Simulation summary

## monoclinic MoO6Pb3 (C2/c, monoclinic)
HSE06 results
calculated energy band gap: 3.20 eV

## trigonal Ca10O24P6S (P-3, trigonal)
r²SCAN results
incompressibility: 90 GPa

## C7H8N4Te (P21), -3% biaxial strain in the (010) plane
LAK results
remark: doubtful
reciprocal of the direction-averaged inverse hole effective mass: 4.530 mₑ

## Mg2GaAl3 (R-3m)
r²SCAN results
atomic volume: 18.2 A^3/atom

## CdFePa2O8 (I-4)
r²SCAN results
n-type DOS effective mass: 9.4 mₑ
effective DOS N_c (T = 300 K): 7.2e+20 cm⁻³
energy difference from the first conduction band to the next with the same spin: 1.04 eV
m_h: 4.5 mₑ
density of states effective mass of holes: 5.7 mₑ
N_V (300 K): 3.4e+20 cm⁻³

## tetragonal LaMgSn (P4/nmm, tetragonal)
r²SCAN results
magnitude of the Mg quadrupole coupling constant: 2.65 MHz
highest nuclear quadrupole resonance frequency of magnesium: 0.794 MHz
electric field gradient V_zz at Sn: 8.04 ×10²¹ V/m²
η_Q(Sn): 0.00

## hexagonal Ba2Cu6P3 (P-62m, hexagonal)
r²SCAN results
5p orbital population per Ba atom (occupied states): 6.0
band center ε_5p − E_F of occupied Ba states: -13.91 eV
3d orbital population per Cu atom (occupied states): 9.8
band center ε_3d − E_F of occupied Cu states: -3.15 eV
3p orbital population per P atom (occupied states): 4.5
band center ε_3p − E_F of occupied P states: -3.36 eV

## Cu(111) on BAs(110) (zinc blende structure)
r2SCAN+rVV10 results
remark: this method failed its lab check
work of separation W_sep: 2.11 J m-2
work of adhesion (limited to the metal's work of cohesion): 2.11 J m-2
angle of contact: 82 deg

## ZrRhP (F-43m)
PBEsol results
electron effective mass m*: 0.38 mₑ

## monoclinic C2NbTa2 (C2/c, monoclinic)
r²SCAN results
total magnetic moment per atom: 0.00 μB per atom

## Ba2Ca3Pd2 (C2/m)
r²SCAN results
elastic stiffness C11: 26.3 GPa
elastic stiffness C12: 19.3 GPa
elastic stiffness C13: 11.2 GPa
elastic stiffness C22: 41.7 GPa
elastic stiffness C23: 16.4 GPa
elastic stiffness C33: 33.1 GPa

## monoclinic Ga3La4Si5 (Cm, monoclinic)
PBEsol results
lowest ω_opt(Γ) (< 0 if imaginary): 40.88 cm⁻¹

## a-Si0.89Ca0.11O0.72N0.78
r2SCAN+rVV10 results
remark: a learned potential made the glass
harmonic specific heat at 500 K: 0.944 kJ/(kg K)
harmonic specific heat at 600 K: 1.01 kJ/(kg K)

## tetragonal AlLiO2 (P-4m2, tetragonal), temperature: 300, grain: 20
Boltzmann equation in PET-MAD, on a structure that the potential relaxed and DFT didn't results
κ_l,avg (grain size 20 nm, 300 K, MLIP-BTE): 23.96 W/m·K

## Li2InAlSe4 (I-4)
Boltzmann equation in r2SCAN+rVV10 results
fraction of the phonon thermal conductivity carried by interband tunneling at 300 K (r2SCAN BTE): 1.00 %
anisotropy factor κ_lat(max)/κ_lat(min) at T = 300 K from the BTE with the r2SCAN meta-GGA: 1.38
lowest principal lattice thermal conductivity at 300 K from the phonon Boltzmann equation with r2SCAN force constants: 6.03 W/m·K
average frequency-normalised phonon linewidth at 300 K (Boltzmann transport, r2SCAN): 1.10 %
κ_l,avg (300 K, phonon BTE, r2SCAN): 6.80 W/m·K

## monoclinic Cu2O6RhSe (C2/c, monoclinic)
r2SCAN+U results
plasma frequency: 0.93 eV
root-mean-square Fermi velocity: 0.94 ×10⁵ m/s
λ × ρ_0: 57.0 ×10⁻¹⁶ Ω m²
min. plasma freq.: 0.64 eV
ω_p,max: 1.21 eV
best-axis ρλ: 35.2 ×10⁻¹⁶ Ω m²

## tetragonal AlInSb2 (I-42d, tetragonal), positive charge carriers (holes)
HSE06+SOC results
thermopower at 300 K for a doping level of 1e+18 cm⁻³: 418 μV/K
thermopower at 300 K for a doping level of 1e+19 cm⁻³: 227 μV/K
thermopower at 300 K for a doping level of 1e+20 cm⁻³: 80 μV/K
thermopower at 300 K for a doping level of 1e+21 cm⁻³: 25 μV/K

## Zr4Rh3Pd (Pm)
r²SCAN results
intensity reflection coefficient at 450 nm: 50 %
intensity reflection coefficient at 550 nm: 51 %
intensity reflection coefficient at 633 nm: 52 %
intensity reflection coefficient at 650 nm: 52 %

## orthorhombic HfO4Ti (P212121, orthorhombic)
PBEsol results
atomic volume: 11.8 A^3/atom

## tetragonal ClCs2 (I4/mmm, tetragonal)
vdW-DF3-opt2 results
density ρ: 3.18 g/cm³
decomposition energy ΔE_d (compound minus competing phases): 88 meV/atom
density of states at the Fermi energy: 0.45 per eV per atom

## rock-salt ThP(100)/orthorhombic Ba5Sb4(100)
r2SCAN+rVV10 results
minimum interfacial distance: 2.95 Å
interface dipole potential step ΔV: -1.02 eV

## tetragonal Al12La (I4/mmm, tetragonal)
r²SCAN results
La 5d projected DOS at the Fermi level (states/eV per La atom): 0.69
La 4f projected DOS at the Fermi level (states/eV per La atom): 0.14
Al 3p projected DOS at the Fermi level (states/eV per Al atom): 0.25

## CaAg2GeSe4 (I222), electrons
HSE06+SOC results
maximum power factor per unit relaxation time (PF/τ) at 300 K: 6.3 ×10¹⁰ W/(m K² s)
maximum power factor per unit relaxation time (PF/τ) at 600 K: 23 ×10¹⁰ W/(m K² s)
maximum power factor per unit relaxation time (PF/τ) at 900 K: 36 ×10¹⁰ W/(m K² s)

## orthorhombic Al3MgNi (Pnma, orthorhombic)
r²SCAN results
incompressibility: 88 GPa

## MgS (R3m)
r2SCAN shifted to the HSE06 gap results
E_onset (direct absorption, α = 1/μm): 4.59 eV
calculated absorption edge offset above E_g: 0.06 eV
E_onset (direct absorption, α = 10/μm): 5.54 eV
direct absorption coefficient at 589 nm: 0.00 per μm
photovoltaic efficiency limit of a 0.5 μm film from direct optical transitions: 0.0 %

## orthorhombic Pd3Y3Zn8 (Immm, orthorhombic)
r²SCAN results
lightness (L*): 83
CIE a*: -1
CIELAB b*: 4
CIELAB chroma C*: 4

## orthorhombic CaGe3S4 (Cmcm, orthorhombic), conduction electrons
HSE06+SOC results
maximum power factor per unit relaxation time (PF/τ) at 300 K: 20 ×10¹⁰ W/(m K² s)
maximum power factor per unit relaxation time (PF/τ) at 600 K: 57 ×10¹⁰ W/(m K² s)
maximum power factor per unit relaxation time (PF/τ) at 900 K: 94 ×10¹⁰ W/(m K² s)

## monoclinic C4H8CaO10P2 (P2/c, monoclinic)
r2SCAN+SOC results
spin splitting of the valence band: 0.00 meV
valence-band spin-splitting constant: 0.00 eV Å
conduction-band spin splitting Δ_c: 0.00 meV
spin-splitting coefficient α_CB: 0.00 eV Å

## orthorhombic B2Be2O5 (Cmc21, orthorhombic)
r²SCAN results
total magnetic moment per atom: 0.00 μB per atom

## cubic Cr2Mg3O12Si3 (Ia-3d, cubic)
r2SCAN+U results
magnitude of the Cr quadrupole coupling constant: 0.050 MHz
highest nuclear quadrupole resonance frequency of chromium: 0.025 MHz
electric field gradient V_zz at Si: -2.04 ×10²¹ V/m²
η_Q(Si): 0.00
electric field gradient V_zz at O: 5.63 ×10²¹ V/m²
η_Q(O): 0.53

## Ni2In-type GaMnPt
PBEsol results
majority-spin plasma energy: 4.3 eV
density of states at the Fermi energy in the majority spin channel: 0.21 per eV per atom
EPC constant λ (majority spin): 0.28
transport EPC parameter in the majority spin channel: 0.29
plasma frequency of the minority-spin carriers: 3.9 eV
minority-spin density of states at the Fermi level: 0.33 per eV per atom

## a-Si0.91Zr0.09O0.58N0.95
r²SCAN results
remark: a learned potential made the glass
total dielectric constant (electronic + ionic): 7.980